First-principles data

crystal; space group; system; theory; remark; result
Ga2Zn10Ca; Fmmm, orthorhombic; -; r²SCAN; -; "spectral width of the hyperbolic regime 0.00 eV; ⟨ε_2^inter⟩ (800–2500 nm) 81"
InRh4Ti3; Pmma, orthorhombic; -; r²SCAN; -; V/N 15.2 A^3/atom
HgNa2Te2; I4/mmm, tetragonal; -; r²SCAN; doubtful; reciprocal of the direction-averaged inverse hole effective mass 0.771 m_0
Ag3LiGe2O6; P21, monoclinic; -; r²SCAN; -; V/N 13.4 A^3/atom
PdLaP; P63/mmc, hexagonal; -; r²SCAN; -; "principal component of the electric field gradient at the phosphorus site -3.81 ×10²¹ V/m²; asymmetry parameter η of the P EFG tensor 0.00"
IrSrSiO6; P312, trigonal; -; r²SCAN; -; "principal component of the electric field gradient at the oxygen site 7.12 ×10²¹ V/m²; asymmetry parameter η of the O EFG tensor 0.27; unsigned quadrupole coupling constant (QCC) of O 4.41 MHz; highest zero-field quadrupole resonance frequency of the O nuclei 1.30 MHz"
C14H10Cl4; P21, monoclinic; -; r2SCAN+rVV10; -; "shear elastic modulus 4.2 GPa; elastic modulus 11.1 GPa; Poisson ratio 0.32; mass per unit volume 1.63 g/cm3; incompressibility K 10.3 GPa; universal anisotropy factor A_U 1.6"
X2-Lu2SiO5; C2/c; interstitial Lu; r2SCAN with HSE06 band edges; -; spectral width of the emission at room temperature (h⁺ capture, initial q = +2) 0.65 eV
Ca2CoTeO6; P21/c; at 300 K; r2SCAN+U; -; "median mean free path of heat carriers 24 nm; v_median of heat-carrying phonons 3.4 km/s; median relaxation time τ of the heat carriers 6.4 ps"
PdSe6Br2; P-1, triclinic; -; r2SCAN + spin-orbit coupling; The undoped crystal's own electrons and holes change the coefficient by 10 μV/K or more up to 10¹⁹ per cm³ at 900 K, and the second set's often at heavier doping and lower temperature too. Those values hang on the gap, and on giving electrons and holes the same relaxation time. r2SCAN usually makes a gap too narrow. HSE06 gives these bands a gap of 1.60 eV; "intrinsic Seebeck coefficient at 600 K -212 μV/K; intrinsic Seebeck coefficient at 900 K -162 μV/K"
Mg3Pd5; Cmmm; -; r²SCAN; -; Pd 4d projected DOS at the Fermi level (states/eV per Pd atom) 0.18
Al2InPd3; P4/mmm, tetragonal; -; r²SCAN; -; "unsigned quadrupole coupling constant (QCC) of Al 2.11 MHz; highest zero-field quadrupole resonance frequency of the Al nuclei 0.634 MHz"
Ca2MgP2; Cmc21; -; r²SCAN; -; "nearest-neighbour bond length d(Mg–P) 2.52 Å; nearest-neighbour bond length d(Ca–P) 2.85 Å"
Ag3Rb2CsAs2; R-3m, rhombohedral; -; PET-OMat-S (machine-learned potential); -; formation energy from the elements -0.36 eV per atom
AlBiK2Te4; I-42m, tetragonal; -; r2SCAN+rVV10; -; "distance to the convex hull 60 meV per atom; crystal binding energy relative to isolated atoms 3.05 eV per atom; mass per unit volume 4.97 g/cm3; energy of formation including the spin-orbit interaction -0.755 eV per atom"
Os2AgO2Br6; Cm, monoclinic; -; r2SCAN+rVV10; -; "exfoliation energy 17.7 meV/Å²; exfoliation energy per atom 65 meV per atom; monolayer density of states at the Fermi level 0.60 per eV per atom; work function of the layer 6.09 eV; vertical distance between the top and bottom atoms of a layer 3.53 Å"